Calculated properties

## tetragonal Zr-Ir-Pt compound Zr₄IrPt (space group P4/mcc, no. 124)
r2SCAN results
imaginary part of the interband dielectric function at 0.5 eV: 108
imaginary part of the interband dielectric function at 0.75 eV: 74
imaginary part of the interband dielectric function at 1 eV: 42
imaginary part of the interband dielectric function at 1.25 eV: 39
imaginary part of the interband dielectric function at 1.5 eV: 29
imaginary part of the interband dielectric function at 2 eV: 21

## orthorhombic Ca-Pd compound Ca₂Pd₃ (space group Immm, no. 71)
r2SCAN results
reflectance at 450 nm: 49 %
reflectance at 550 nm: 49 %
reflectance at 633 nm: 45 %
reflectance at 650 nm: 46 %

## rhombohedral NaPS₂ (space group R3m, no. 160)
HSE06 results
atomic volume: 18 Å³ per atom

## monoclinic RbAgTiTe₃ (rubidium silver titanium telluride) (space group P2₁/m, no. 11)
r²SCAN+rVV10 results
Te 5s orbital occupancy per atom: 1.8
DOS-weighted average of E − E_VBM over occupied Te 5s states: -11.25 eV
Te 5p orbital occupancy per atom: 4.7
DOS-weighted average of E − E_VBM over occupied Te 5p states: -2.71 eV

## CoPt8 (space group I4/mmm)
r2SCAN results
max. atomic moment: 2.35 Bohr magnetons
magnetic polarization J: 0.37 T
Fermi-level spin polarization magnitude: 16 %
energy gain of the FM state over the most stable alternative spin configuration: 18 meV per magnetic atom

## monoclinic As₂GePd₈ (space group C2/m, no. 12)
r2SCAN results
ρλ product along the least favorable axis: 21.1 ×10⁻¹⁶ Ω m²

## Pm3̄m SrTl (100)/P6₃mc aluminum nitride (101̄0) junction
r²SCAN+rVV10 results
remark: this method failed a lab check: work of separation
work of separation W_sep: 1.37 J/m2

## tetragonal Ta-Fe-Zn compound Ta₄Fe₅Zn (space group P4/mmm, no. 123)
r2SCAN results
shear modulus: 85.4 GPa
Young's modulus (Y): 223 GPa
Poisson's ratio ν: 0.31
density: 12.7 g/cc
bulk modulus: 191 GPa
universal anisotropy index (5G_V/GR + KV/KR − 6): 0.03

## tetragonal Y-Ni-Ir-Ga compound Y₂Ni₄IrGa₃ (space group P4̄m2, no. 115)
r2SCAN results
Fermi-level DOS projected onto Y 4d orbitals (per eV per Y atom): 0.71
Fermi-level DOS projected onto Ni 3d orbitals (per eV per Ni atom): 0.76
Fermi-level DOS projected onto Ir 5d orbitals (per eV per Ir atom): 1.28
Fermi-level DOS projected onto Ga 4s orbitals (per eV per Ga atom): 0.078
Fermi-level DOS projected onto Ga 4p orbitals (per eV per Ga atom): 0.41

## orthorhombic Al₂CrCl₈ (aluminum chromium chloride) (space group Pca2₁, no. 29)
r²SCAN+U+rVV10 results
second-order elastic constant C44: 6.2 GPa
second-order elastic constant C55: 5.7 GPa
second-order elastic constant C66: 7.9 GPa

## rhombohedral CSbY₂ (space group R3̄m, no. 166)
r2SCAN results
imaginary part of the interband dielectric function at 0.5 eV: 13
imaginary part of the interband dielectric function at 0.75 eV: 17
imaginary part of the interband dielectric function at 1 eV: 9.6
imaginary part of the interband dielectric function at 1.25 eV: 16
imaginary part of the interband dielectric function at 1.5 eV: 17
imaginary part of the interband dielectric function at 2 eV: 11

## P2₁3 ruthenium monosilicide (100)/P3₁21 germanium dioxide (101̄1) junction
r²SCAN+rVV10 results
shortest interatomic distance across the interface: 1.71 Å

## rhombohedral As₂MgSe₄ (space group R3̄m, no. 166)
r²SCAN+rVV10 shifted to the HSE06 gap results
calculated offset of the absorption onset above the band gap: 0.35 eV
threshold energy for direct absorption of 10 per micrometer: 1.79 eV
direct-transition absorption coefficient α(589 nm): 30 per μm
ideal solar cell efficiency η (thickness L = 0.5 μm, direct absorption): 25.0 %

## tetragonal CaCl₂HNa (space group P4/nmm, no. 129)
r2SCAN results
first-neighbor distance r(Ca–H): 2.32 Å
first-neighbor distance r(Na–Cl): 2.72 Å

## orthorhombic Ba-Au-Sn compound BaAuSn₂ (space group Cmcm, no. 63)
r2SCAN results
DOS at EF: 0.35 per eV per atom

## orthorhombic ClErO₃Se (space group Pnma, no. 62)
r2SCAN results
Se-site Vzz: -36.0 ×10²¹ V/m²
electric field gradient asymmetry η at the selenium nucleus: 0.17
Cl-site Vzz: 5.62 ×10²¹ V/m²
electric field gradient asymmetry η at the chlorine nucleus: 0.31
Cl quadrupolar coupling constant CQ (absolute value): 11.1 MHz
highest zero-field quadrupole resonance frequency of the Cl nuclei: 5.64 MHz